| formula | symmetry | theory | remark | result |
|---|---|---|---|---|
| Ag3NbS4 | Pmn21 | HSE06 hybrid DFT | - | calculated smallest direct gap 2.27 eV; calculated fundamental gap including spin–orbit effects 2.02 eV |
| NiO(100)/PrOBr(001) | - | r²SCAN+rVV10 | - | work of separation (WoS) 0.439 J m-2; shortest interatomic distance across the interface 2.96 Å; interface dipole Δ 0.429 eV |
| Sc10PdAg3 | No. 194 | r2SCAN meta-GGA | - | unscreened Drude plasma frequency ħω_p 1.39 eV; minimum Drude plasma frequency over polarization directions 0.88 eV; lowest plasmon excitation energy 12.22 eV; plasmonic FOM (−Re ε/Im ε) at 633 nm 0.12; solar energy absorption of an opaque layer 43 %; VLT (10 nm film) 27 % |
| Sc3AlO6 | No. 36 | r2SCAN meta-GGA | signs depend on the cell's orientation | piezoelectric coefficient e15 0.44 C/m2; piezoelectric coefficient e24 0.51 C/m2; piezoelectric coefficient e31 -0.12 C/m2; piezoelectric coefficient e32 -0.33 C/m2; piezoelectric coefficient e33 0.59 C/m2 |